According to SevenNet-0 (machine-learned potential), rhombohedral AuIn (No. 166) (remark: doubtful: it relaxed to a cell whose proportions differ from the given one's by over 8%) has a conventional cell volume (hexagonal axes, Z = 3) of 131.7 Å³.
At the DFT (PBE) level, orthorhombic CuK2Sb (No. 63) shows a conventional cell volume (16 atoms) of 534.4 Å³.
At the r2SCAN+rVV10 level, triclinic Hg11RuS8Te4 (No. 1) shows a conventional cell volume of 665.8 Å³, a number of formula units Z of 1 and a volume per atom of 27.74 Å³.
At the DFT (PBEsol) level, BaAg2As2 (I4/mmm) shows a conventional cell volume of 226.5 Å³, a number of formula units Z of 2 and a volume per atom of 22.65 Å³.
According to DFT (PBEsol), rhombohedral B2PSb (No. 160) has a conventional cell volume (hexagonal axes, 24 atoms) of 351.0 Å³.
At the PET-MAD-S 1.6 (machine-learned potential) level, SnHg2TeSSe (P21) shows a conventional cell volume (Z = 2) of 383.8 Å³ and a volume per atom of 31.98 Å³.
According to DFT (PBE), CuAu-type NiPt has a conventional cell volume of 26.80 Å³, a number of atoms in the cell of 2 and a volume per atom of 13.40 Å³.
According to DFT (PBEsol), RuCoGa2 (P4/mmm) has a conventional cell volume (4 atoms) of 50.02 Å³.
According to r2SCAN+U, Ni2(PO4)F (I41/amd) has a conventional cell volume of 352.3 Å³ and a number of atoms in the cell of 32.
At the r2SCAN+U level, orthorhombic CoK2O3 (No. 67) shows a conventional cell volume of 436.3 Å³ and a number of formula units Z of 4.
At the DFT (r2SCAN) level, tetragonal CoFe3Li2Nb2P4 (No. 111) shows a conventional cell volume (Z = 2) of 313.2 Å³ and a volume per atom of 13.05 Å³.
At the DFT (r2SCAN) level, tetragonal CrSb5Zr10 (No. 97) shows a conventional cell volume (Z = 2) of 700.2 Å³ and a volume per atom of 21.88 Å³.
At the vdW-DF3-opt2 level, hexagonal Ge3Zr5 (No. 193) shows a conventional cell volume (Z = 2) of 313.4 Å³ and a volume per atom of 19.59 Å³.
At the r2SCAN+U level, tetragonal CaNi2O4 (No. 141) shows a conventional cell volume (28 atoms) of 316.1 Å³.
At the DFT (r2SCAN) level, orthorhombic Lu3O7Ta (No. 20) shows a conventional cell volume (Z = 4) of 561.0 Å³.
According to hybrid DFT (HSE06), BiInTe (Pnma) has a conventional cell volume of 432.4 Å³ and a number of atoms in the cell of 12.
According to r2SCAN+U+rVV10, monoclinic Cl8HfMo (No. 3) has a conventional cell volume of 260.4 Å³, a number of formula units Z of 1 and a volume per atom of 26.04 Å³.
According to HSE12, tetragonal BiLi4Sb3Sr4 (No. 107) has a conventional cell volume of 672.8 Å³, a number of atoms in the cell of 24 and a volume per atom of 28.03 Å³.
According to DFT (PBEsol), hexagonal C2SiTa (No. 186) has a conventional cell volume (8 atoms) of 97.60 Å³.
According to r2SCAN+D4, In2PAs (I-42d) has a conventional cell volume of 428.9 Å³ and a number of formula units Z of 4.
At the DFT (PBEsol) level, tetragonal Hf3O8Pb (No. 121) shows a conventional cell volume (24 atoms) of 274.7 Å³.
At the r2SCAN+rVV10 level, rhombohedral AgAsO3 (No. 148) shows a conventional cell volume (hexagonal axes) of 354.0 Å³ and a number of atoms in the cell of 30.
At the DFT (PBE) level, monoclinic dilithium metasilicate (No. 15) shows a conventional cell volume of 181.2 Å³, a number of formula units Z of 4 and a volume per atom of 7.550 Å³.
At the vdW-DF-cx level, AlI3 (P21/c) shows a conventional cell volume (16 atoms) of 645.0 Å³.
At the DFT (r2SCAN) level, hexagonal Al3Os (No. 194) shows a conventional cell volume (8 atoms) of 123.2 Å³ and a volume per atom of 15.40 Å³.
At the PBE+D3(BJ) level, AuInPCl (Pmn21) shows a conventional cell volume (Z = 2) of 177.8 Å³.
At the DFT (LDA) level, 1T-tantalum disulphide (No. 164) shows a conventional cell volume of 53.07 Å³ and a number of atoms in the cell of 3.
At the r2SCAN+rVV10 level, CaSnTe2 (P4/nmm) shows a conventional cell volume of 256.3 Å³ and a number of atoms in the cell of 8.
At the rigid-ion Morse (force field) level, alpha-quartz silicon(IV) oxide shows a conventional cell volume of 114.1 Å³ and a number of formula units Z of 3.
At the DFT (PBEsol) level, zinc-blende ZnTe shows a conventional cell volume of 223.0 Å³ and a number of formula units Z of 4.
According to r2SCAN+rVV10, triclinic OSTe (No. 1) has a conventional cell volume (Z = 18) of 1195 Å³ and a volume per atom of 22.13 Å³.
At the DFT (r2SCAN) level, orthorhombic NTiZr2 (No. 71) shows a conventional cell volume of 135.4 Å³ and a number of formula units Z of 2.